Computed values

compound; space group; functional; remark; result
Pm-3m HoMg(110)/Ia-3 Pr2O3(110) junction; -; r²SCAN+rVV10; this method failed a lab check: work of separation; work of separation 1.38 J/m^2
Pb2Sb2O4IBr; Pm; PBEsol; -; static εr 23